First-principles data

Formula & Theory & Smallest cross-interface atomic separation [angstrom] & Interface dipole barrier [eV] \\
\hline
cubic LaS(100)/tetragonal LaCuOSe(102) junction & r2SCAN+rVV10 & 2.45 & -0.361 \\